Simulation summary

Sr3Pd7Au2 [R-3m, #166]
functional: r²SCAN
E above hull: 0.0 meV/atom
cohesive energy: 4.02 eV atom⁻¹
electronic DOS g(EF): 0.43 per eV per atom
unrenormalised electronic heat capacity coefficient: 12.1 mJ/(mol K²)
ρ: 9.75 g cm⁻³
formation energy with SOC: -0.607 eV atom⁻¹

Ba2Au5Ga5 [Amm2]
functional: r²SCAN
E above hull: 2 meV/atom
cohesive energy: 3.52 eV atom⁻¹
electronic DOS g(EF): 0.27 per eV per atom
unrenormalised electronic heat capacity coefficient: 7.8 mJ/(mol K²)
ρ: 10.25 g cm⁻³
formation energy with SOC: -0.585 eV atom⁻¹

Nb2RuAl3 [P63/mmc, #194]
functional: PBEsol+DMFT
electronic specific heat coefficient Cel/T: 11.478 mJ/(mol K²)

Ca3ScRhO6 [R-3c, #167]
functional: r²SCAN
vibrational entropy at 50 K: 8 J/(mol K)
vibrational entropy at 100 K: 43 J/(mol K)
vibrational entropy at 200 K: 134 J/(mol K)
vibrational entropy at 298 K: 213 J/(mol K)
vibrational entropy at 600 K: 382 J/(mol K)
vibrational entropy at 1000 K: 517 J/(mol K)

rock salt terbium monoselenide (TbSe)
functional: r²SCAN
E above hull: 0.0 meV/atom
electronic DOS g(EF): 0.47 per eV per atom
unrenormalised electronic heat capacity coefficient: 2.22 mJ/(mol K²)
ρ: 8.25 g cm⁻³

wurtzite-stannite Li2CdGeS4
functional: r²SCAN
Cv (T = 50 K): 43.2 J/(mol K)
Cv (T = 100 K): 90.4 J/(mol K)
Cv (T = 200 K): 150.4 J/(mol K)
Cv (T = 298 K): 174.4 J/(mol K)
Cv (T = 600 K): 192.8 J/(mol K)
Cv (T = 1000 K): 196.8 J/(mol K)

Cs2FeTe3 [Cmcm, #63]
functional: r2SCAN+rVV10
E above hull: 64 meV/atom
cohesive energy: 3.08 eV atom⁻¹
electronic DOS g(EF): 0.15 per eV per atom
unrenormalised electronic heat capacity coefficient: 2.10 mJ/(mol K²)
ρ: 4.88 g cm⁻³
formation energy with SOC: -0.751 eV atom⁻¹

TiPd6Au [P4/mmm, #123]
functional: r²SCAN
E above hull: 5 meV/atom
cohesive energy: 4.48 eV atom⁻¹
electronic DOS g(EF): 0.66 per eV per atom
unrenormalised electronic heat capacity coefficient: 12.48 mJ/(mol K²)
ρ: 12.09 g cm⁻³
formation energy with SOC: -0.394 eV atom⁻¹

Ti4CoCu3 [P4mm, #99]
functional: PBEsol+DMFT
electronic specific heat coefficient Cel/T: 19.488 mJ/(mol K²)

BaRu2GeP [I4mm, #107]
functional: PBEsol+DMFT
electronic specific heat coefficient Cel/T: 5.500 mJ/(mol K²)

Sr2Mg6In3 [P-62m, #189]
functional: r²SCAN
E above hull: 60 meV/atom
cohesive energy: 2.14 eV atom⁻¹
electronic DOS g(EF): 0.54 per eV per atom
unrenormalised electronic heat capacity coefficient: 14.1 mJ/(mol K²)
ρ: 3.52 g cm⁻³

Mg4WO5 [I4/m, #87]
functional: harmonic phonons (r2SCAN+U, with PBEsol+U's Born charges)
largest imaginary phonon frequency (r2SCAN+U, reported as negative, 0 if none): 0 1/cm
highest lattice vibrational frequency from r2SCAN with a Hubbard U correction: 722 1/cm
r²SCAN+U mean phonon frequency ⟨ω⟩: 360 1/cm
ratio of upper to lower edge of the lowest phonon band gap (r2SCAN+U, 1 if no gap): 1.03
zero-point energy (r2SCAN+U): 67.0 meV/atom
S_vib (298 K, r2SCAN+U): 165 J/(mol K)

NbPdB [Cmcm]
functional: r²SCAN
E above hull: 0.0 meV/atom
cohesive energy: 6.23 eV atom⁻¹
electronic DOS g(EF): 0.45 per eV per atom
unrenormalised electronic heat capacity coefficient: 3.15 mJ/(mol K²)
ρ: 9.32 g cm⁻³

CaNi2Ge2 [I4/mmm, #139]
functional: r²SCAN
E above hull: 0.0 meV/atom
cohesive energy: 4.39 eV atom⁻¹
electronic DOS g(EF): 0.58 per eV per atom
unrenormalised electronic heat capacity coefficient: 6.90 mJ/(mol K²)
ρ: 6.15 g cm⁻³

ScRhPtZn [F-43m, #216]
functional: PBEsol+DMFT
electronic specific heat coefficient Cel/T: 5.176 mJ/(mol K²)

Ca3MgZn3 [C2/m, #12]
functional: r²SCAN
E above hull: 23 meV/atom
cohesive energy: 1.99 eV atom⁻¹
electronic DOS g(EF): 0.69 per eV per atom
unrenormalised electronic heat capacity coefficient: 11.34 mJ/(mol K²)
ρ: 3.13 g cm⁻³

SrMgSn [Pnma, #62]
functional: r²SCAN
lowest zone-center optical phonon frequency (negative if imaginary): 62.12 1/cm
αV/3 (300 K): 15.91 ppm/K
Grüneisen constant γ at 300 K: 1.401
heat capacity at 300 K under constant pressure: 73.41 J/(mol K)
S(298.15 K): 117.27 J/(mol K)

Hf3Ga [Pm-3n, #223]
functional: r²SCAN
lowest zone-center optical phonon frequency (negative if imaginary): 83.69 1/cm
αV/3 (300 K): 9.147 ppm/K
Grüneisen constant γ at 300 K: 1.568
heat capacity at 300 K under constant pressure: 100.48 J/(mol K)
S(298.15 K): 166.52 J/(mol K)

AlN (aluminum nitride) [F-43m, #216]
functional: r²SCAN
Cv (T = 50 K): 0.8 J/(mol K)
Cv (T = 100 K): 5.4 J/(mol K)
Cv (T = 200 K): 19.0 J/(mol K)
Cv (T = 298 K): 29.6 J/(mol K)
Cv (T = 600 K): 43.0 J/(mol K)
Cv (T = 1000 K): 47.2 J/(mol K)
observed: AlN (wurtzite, P63mc): heat capacity = 30.6 J/(mol K) (300 K)

Zr2B [C2/m]
functional: r²SCAN
E above hull: 88 meV/atom
cohesive energy: 6.30 eV atom⁻¹
electronic DOS g(EF): 0.40 per eV per atom
unrenormalised electronic heat capacity coefficient: 2.79 mJ/(mol K²)
ρ: 6.26 g cm⁻³

FeInTeO6 [P42nm, #102]
functional: r2SCAN+U
Cv (T = 50 K): 18.9 J/(mol K)
Cv (T = 100 K): 62.1 J/(mol K)
Cv (T = 200 K): 128.7 J/(mol K)
Cv (T = 298 K): 166.5 J/(mol K)
Cv (T = 600 K): 206.1 J/(mol K)
Cv (T = 1000 K): 217.8 J/(mol K)

Sr4AuZn3 [Pmm2, #25]
functional: r2SCAN, harmonic, at constant volume
harmonic vibrational heat capacity at 298 K calculated with r2SCAN: 196.0 J/(mol K)

Ba4NiOs2O12 [R-3m, #166]
functional: r2SCAN+U
E above hull: 0.0 meV/atom
electronic DOS g(EF): 0.27 per eV per atom
unrenormalised electronic heat capacity coefficient: 12.2 mJ/(mol K²)
ρ: 7.58 g cm⁻³
formation energy with SOC: -2.203 eV atom⁻¹

Pt2RhSb [P4/mmm, #123]
functional: r²SCAN
E above hull: 63 meV/atom
cohesive energy: 5.05 eV atom⁻¹
electronic DOS g(EF): 0.49 per eV per atom
unrenormalised electronic heat capacity coefficient: 4.64 mJ/(mol K²)
ρ: 15.9 g cm⁻³
formation energy with SOC: -0.190 eV atom⁻¹

a-Ti0.75Ta0.25O2.125
functional: r2SCAN+rVV10
remark: a learned potential made the glass
vibrational entropy at 300 K: 2.16 k_B per atom
zero-point energy (ZPE): 74.0 meV/atom

LaY5Ag4 [P4/mmm, #123]
functional: r²SCAN
E above hull: 19 meV/atom
cohesive energy: 3.84 eV atom⁻¹
electronic DOS g(EF): 0.80 per eV per atom
unrenormalised electronic heat capacity coefficient: 18.8 mJ/(mol K²)
ρ: 6.43 g cm⁻³

CoPdNi2 [R3m, #160]
functional: PBEsol+DMFT
electronic specific heat coefficient Cel/T: 80.36 mJ/(mol K²)

SrV2O4 [P21/c, #14], element: Sr
functional: a learned potential, harmonic, at constant volume, without any electrons' part, on a structure that the potential relaxed and DFT didn't
MLIP harmonic CV(298 K): 135.1 J/(mol K)

GaVSe4 [P1]
functional: PBEsol+DMFT
electronic specific heat coefficient Cel/T: 9.684 mJ/(mol K²)

MgCoAl5 [P4/mmm]
functional: r²SCAN
E above hull: 56 meV/atom
cohesive energy: 3.66 eV atom⁻¹
electronic DOS g(EF): 0.35 per eV per atom
unrenormalised electronic heat capacity coefficient: 5.81 mJ/(mol K²)
ρ: 3.25 g cm⁻³

Ni2P [I4/mcm]
functional: PBEsol+DMFT
electronic specific heat coefficient Cel/T: 4.938 mJ/(mol K²)

CuNiI4 [C2]
functional: r2SCAN+U+rVV10
E above hull: 133 meV/atom
electronic DOS g(EF): 0.75 per eV per atom
unrenormalised electronic heat capacity coefficient: 10.62 mJ/(mol K²)
ρ: 5.34 g cm⁻³
formation energy with SOC: -0.143 eV atom⁻¹